amorphous Al55Si26P19 oxide was studied in r2SCAN+rVV10 (remark: a learned potential made the glass; this method failed its lab check; its conductivities tend to be low), where its harmonic (Allen-Feldman) thermal conductivity at 100 K equals 0.454 W/m-K, its harmonic (Allen-Feldman) thermal conductivity at 150 K equals 0.656 W/m-K, its harmonic (Allen-Feldman) thermal conductivity at 200 K equals 0.802 W/m-K, its harmonic (Allen-Feldman) thermal conductivity at 250 K equals 0.910 W/m-K, its harmonic (Allen-Feldman) thermal conductivity at 400 K equals 1.10 W/m-K and its harmonic (Allen-Feldman) thermal conductivity at 500 K equals 1.16 W/m-K.
Within r2SCAN+rVV10, a-In–Zn–O (31.2 at.% In, 11 at.% Zn and 57.8 at.% O) (remark: a learned potential made the glass; this method failed its lab check; its conductivities tend to be low) is found to have a harmonic (Allen-Feldman) thermal conductivity at 100 K of 0.457 W/m-K, a harmonic (Allen-Feldman) thermal conductivity at 150 K of 0.595 W/m-K, a harmonic (Allen-Feldman) thermal conductivity at 200 K of 0.688 W/m-K, a harmonic (Allen-Feldman) thermal conductivity at 250 K of 0.751 W/m-K, a harmonic (Allen-Feldman) thermal conductivity at 400 K of 0.844 W/m-K and a harmonic (Allen-Feldman) thermal conductivity at 500 K of 0.871 W/m-K.